| compound | space group | theory | volume of the conventional unit cell [Å³] | number of atoms in the cell |
|---|---|---|---|---|
| BaSm2Mo4O16 | C2/c | HSE06 | 1340 | 92 |